DFT results

Sr2HfO4 (strontium hafnium oxide) (Cmce)
functional: DFT (r2SCAN)
magnetization M: 0.0 μB per atom

TiCrRuGe (F-43m)
functional: DFT-PBE
volumetric mass density: 8.16 g/cc
formation energy ΔEcp relative to the most competing phases: 146 meV per atom
crystal binding energy relative to isolated atoms: 5.33 eV/atom
N(EF): 1.17 per eV per atom

Al2PSb (P-4m2), +0.75% axial strain in the [001] direction
functional: DFT-PBEsol
longitudinal acoustic velocity (polycrystalline average): 5.724 km s⁻¹
shear sound speed (polycrystalline): 3.206 km s⁻¹
Debye temperature ΘD from the average sound velocity: 365.8 K

K2UTcO6 (potassium uranium technetium oxide) (Fm-3m)
functional: hybrid DFT (HSE06)
volume: 14 Å³/atom

BaAg2GaAs (I4mm)
functional: phonons alone in PBEsol, at 300 K
electronic mean free path ℓ at room temperature: 9.1 nm

LiPdCu intermetallic (Cmmm)
functional: DFT (r2SCAN)
volumetric mass density: 7.68 g/cc
formation energy ΔEcp relative to the most competing phases: 27 meV per atom
crystal binding energy relative to isolated atoms: 3.44 eV/atom
N(EF): 0.23 per eV per atom

Na4TeO5 (P-1)
functional: DFT (r2SCAN)
magnetization M: 0.0 μB per atom

face-centered cubic platinum, -1.6% axial strain in the [110] direction
functional: DFT-PBEsol
e-ph coupling constant: 0.545
electron mean free path at room temperature: 6.003 nm
experiment: unstrained Pt (Fm-3m): electron–phonon coupling constant = 0.6 (empirical, from tunnelling, Tc and specific heat)

Mo3O3Cl11 (P1)
functional: r²SCAN+U+rVV10
volume: 24 Å³/atom

NbMn6Ge6 (P6/mmm)
functional: DFT (r2SCAN)
remark: the magnetic order is undecided
largest local moment: 2.42 Bohr magnetons
volume magnetization μ0M: 0.00 T
unsigned degree of spin polarisation at EF: 0.0 %
ferromagnetic stabilization energy relative to the lowest competing magnetic order: -2 meV per magnetic atom

YBiSe3 (yttrium bismuth selenide) (Pnma)
functional: r²SCAN+rVV10
volumetric mass density: 6.76 g/cc
formation energy ΔEcp relative to the most competing phases: 16 meV per atom
crystal binding energy relative to isolated atoms: 4.30 eV/atom

Ba2Bi (I4/mmm)
functional: DFT-PBEsol
formation energy from the elements: -0.8 eV/atom

YScN2 (yttrium scandium nitride) (P3m1), using the YAlN2 cell parameters
functional: GW (G₀W₀@PBE)
calculated lowest direct bandgap: 3.836 eV

LiTaN2 (lithium tantalum nitride) (P63/mmc)
functional: r²SCAN+rVV10
volume: 11 Å³/atom

HfI2 (hafnium iodide) (Pmn21)
functional: hybrid DFT (HSE06)
calculated band-gap energy: 1.0 eV

(11-20)-oriented MnHgSSe surface (P3m1), d_slab = 8.3 Å
functional: DFT-PBE
highest spin moment of any atom: 4.720 Bohr magnetons